Calculated properties

According to r2SCAN, Ba2Zn2SnSi in P-6m2 has an ε2^inter(3 eV) of 14 and an ε2^inter(5 eV) of 7.0.

According to r2SCAN, Ti5Ru6Ga in Immm, no. 71 has an ε2^inter(3 eV) of 29 and an ε2^inter(5 eV) of 13.

According to r2SCAN, Sc2PtAl8 in P4/mmm, no. 123 has an ε2^inter(3 eV) of 17 and an ε2^inter(5 eV) of 9.4.

At the r2SCAN level, SrPt3In3 in P63/m, no. 176 shows an ε2^inter(3 eV) of 8.8 and an ε2^inter(5 eV) of 5.2.

According to r2SCAN, CeCdSn2 in P4/mmm, no. 123 has an ε2^inter(0.5 eV) of 98, an ε2^inter(0.75 eV) of 67, an ε2^inter(1 eV) of 42, an ε2^inter(1.25 eV) of 28, an ε2^inter(1.5 eV) of 23 and an ε2^inter(2 eV) of 20.

According to r2SCAN, VMnFe4Si2 in R-3m, no. 166 has an ε2^inter(3 eV) of 32 and an ε2^inter(5 eV) of 11.

At the r2SCAN level, La2Cu15Al2 in R-3m, no. 166 shows an ε2^inter(3 eV) of 9.7 and an ε2^inter(5 eV) of 7.0.

According to r2SCAN, Mg3RuRh2In3 in P-62m, no. 189 has an ε2^inter(3 eV) of 11 and an ε2^inter(5 eV) of 6.5.

At the r2SCAN level, Nb4Ru4Ir5 in I4/m, no. 87 shows an ε2^inter(3 eV) of 30 and an ε2^inter(5 eV) of 13.

At the r2SCAN level, Mg2Pd8Se in Immm, no. 71 shows an ε2^inter(0.5 eV) of 59, an ε2^inter(0.75 eV) of 49, an ε2^inter(1 eV) of 41, an ε2^inter(1.25 eV) of 30, an ε2^inter(1.5 eV) of 23 and an ε2^inter(2 eV) of 18.

At the r2SCAN level, TiZnSb in P4/nmm, no. 129 shows an ε2^inter(3 eV) of 20 and an ε2^inter(5 eV) of 18.

According to r2SCAN, ScNi2As2 in P4/nmm has an ε2^inter(0.5 eV) of 51, an ε2^inter(0.75 eV) of 37, an ε2^inter(1 eV) of 27, an ε2^inter(1.25 eV) of 33, an ε2^inter(1.5 eV) of 29 and an ε2^inter(2 eV) of 21.

At the r2SCAN level, tetragonal TaNi3 shows an ε2^inter(3 eV) of 27 and an ε2^inter(5 eV) of 12.

According to r2SCAN, RhIrIn2 in P4/mmm, no. 123 has an ε2^inter(0.5 eV) of 26, an ε2^inter(0.75 eV) of 28, an ε2^inter(1 eV) of 25, an ε2^inter(1.25 eV) of 20, an ε2^inter(1.5 eV) of 18 and an ε2^inter(2 eV) of 16.

According to r2SCAN, YAu2Zn2Ga2 in R-3m, no. 166 has an ε2^inter(3 eV) of 15 and an ε2^inter(5 eV) of 6.1.

At the r2SCAN level, Sr2CeIrO6 in P21/c, no. 14 shows an ε2^inter(0.5 eV) of 21, an ε2^inter(0.75 eV) of 2.1, an ε2^inter(1 eV) of 0.24, an ε2^inter(1.25 eV) of 1.1, an ε2^inter(1.5 eV) of 3.3 and an ε2^inter(2 eV) of 3.8.

At the r2SCAN level, IrO2F in Cc, no. 9 shows an ε2^inter(0.5 eV) of 89, an ε2^inter(0.75 eV) of 53, an ε2^inter(1 eV) of 26, an ε2^inter(1.25 eV) of 18, an ε2^inter(1.5 eV) of 8.0 and an ε2^inter(2 eV) of 2.3.

At the r2SCAN level, CaIrGa6 in P4/mmm, no. 123 shows an ε2^inter(0.5 eV) of 67, an ε2^inter(0.75 eV) of 52, an ε2^inter(1 eV) of 35, an ε2^inter(1.25 eV) of 27, an ε2^inter(1.5 eV) of 22 and an ε2^inter(2 eV) of 16.

At the r2SCAN level, TiP-type zirconium monophosphide shows an ε2^inter(3 eV) of 9.9 and an ε2^inter(5 eV) of 9.4.

At the r2SCAN level, MnCoGa2 in I4/mmm, no. 139 shows an ε2^inter(3 eV) of 16 and an ε2^inter(5 eV) of 10.

At the r2SCAN level, ScAl2Ge2 in P-3m1, no. 164 shows an ε2^inter(0.5 eV) of 6.5, an ε2^inter(0.75 eV) of 19, an ε2^inter(1 eV) of 20, an ε2^inter(1.25 eV) of 18, an ε2^inter(1.5 eV) of 19 and an ε2^inter(2 eV) of 19.

According to r2SCAN, AgCo2Te4 in Fd-3m, no. 227 has an ε2^inter(0.5 eV) of 1.6, an ε2^inter(0.75 eV) of 28, an ε2^inter(1 eV) of 22, an ε2^inter(1.25 eV) of 14, an ε2^inter(1.5 eV) of 17 and an ε2^inter(2 eV) of 14.

According to r2SCAN, Ba2IrO4 in I4/mmm, no. 139 has an ε2^inter(3 eV) of 2.2 and an ε2^inter(5 eV) of 1.7.

At the r2SCAN level, MnAu4Bi in P4/mmm, no. 123 shows an ε2^inter(3 eV) of 13 and an ε2^inter(5 eV) of 6.7.